Simulation summary

Formula  Space group  Case  Theory  Remark  Result
alpha-KAlH4  -  -  DFT (r2SCAN)  -  distance to the next valence band 0.00 eV
Pd6PtSn12  R-3  -  DFT (r2SCAN)  -  electrons per atom (filled shells, Sn 5p) 2.4; band centre from the Fermi level (filled shells, Sn 5p) -3.27 eV
Cu6Au5In  Cmmm  -  DFT (r2SCAN)  -  states at the Fermi level 0.29 per eV per atom
K3TiF6  P-1  -  hybrid DFT (HSE06)  -  theoretical least direct gap 3.38 eV
InGeIrO6  P-31c  at T = 600 K  DFT (r2SCAN)  -  frequency below which heat is carried (50%) 69 cm-1; frequency below which heat is carried (90%) 158 cm-1
SrAg5(10-10) on an AlInP2(001) [zincblende (100)] substrate, coincidence cell 2  -  -  r²SCAN+rVV10 with HSE06 band edges  this method failed a lab check: a barrier's change between two metals on one substrate  electron barrier 1.29 eV; hole barrier 0.896 eV
BeSeO3·H2O  P212121  C on O's site, site 4a at 0.21 0.83 0.88  DD-RSH-CAM  -  transition level above valence band (+4/+2) 2.09 eV; transition level below conduction band (+4/+2) 6.81 eV; transition level above valence band (+2/+1) 3.06 eV; transition level below conduction band (+2/+1) 5.84 eV; transition level above valence band (-1/-2) 5.14 eV; transition level below conduction band (-1/-2) 3.75 eV
chalcopyrite MgSiP2  I-42d  -  DFT (r2SCAN)  -  lattice thermal conductivity in its best direction at 300 K by the Boltzmann equation in r2SCAN 26.69 W/(m K)
Rb2KCd2Cl7  I4/mmm  -  hybrid DFT (HSE06)  -  theoretical band gap 3.9 eV
non-crystalline aluminum silicon lithium zinc oxide (Al0.51Si0.21Li0.16Zn0.12O1.385)  -  -  r²SCAN+rVV10  a learned potential made the glass  density 3.006 g/cm³; Young's modulus 104.331 GPa; mean coordination of the cations 4.171; mean bond length 1.815 Å; formation energy -2.902 eV/atom
C14H6Ag2N2NiO10  P-1  -  r²SCAN+rVV10  -  elastic constant (C24) 2.2 GPa; elastic constant (C25) 4.2 GPa; elastic constant (C26) -3.6 GPa; elastic constant (C34) 7.6 GPa; elastic constant (C35) 2.5 GPa; elastic constant (C36) 0.0 GPa
Y2CrAgC  P4/mmm  -  DFT (r2SCAN)  -  electrons per atom (filled shells, Y 4d) 2.0; band centre from the Fermi level (filled shells, Y 4d) -2.04 eV; electrons per atom (filled shells, Cr 3d) 4.9; band centre from the Fermi level (filled shells, Cr 3d) -2.07 eV; electrons per atom (filled shells, Ag 4d) 9.7; band centre from the Fermi level (filled shells, Ag 4d) -4.90 eV